Calculated properties

| formula | symmetry | functional | remark | result |
|---|---|---|---|---|
| Ba3SiSeS3O | R3m | MACE-MPA-0 (machine-learned potential) | - | volume of the unit cell (hexagonal axes) 790.8 Å³; number of formula units Z 3; volume per atom 29.29 Å³ |
| Mn4N | Pm-3m | DFT (r2SCAN) | doubtful | unit cell volume 63.53 Å³; number of atoms in the cell 5; volume per atom 12.71 Å³ |